(SrxCa1−x)2CuO3 (x = 0.9) [Immm], configurationally random alloy by DFT-r2SCAN -> volume per atom 14.3 Å³ per atom